{"compound": "monoclinic AlAu6CuSr2", "space_group": "C2/m", "method": "r2SCAN", "avg. Bader vol. (Sr) [Å³]": 19.8, "avg. Bader vol. (Cu) [Å³]": 14.4, "avg. Bader vol. (Au) [Å³]": 27.7, "avg. Bader vol. (Al) [Å³]": 7.2}
{"compound": "hexagonal Al3ZnY2", "space_group": "P63/mmc", "method": "r2SCAN", "avg. Bader vol. (Y) [Å³]": 17.1, "avg. Bader vol. (Zn) [Å³]": 21.9, "avg. Bader vol. (Al) [Å³]": 21.0}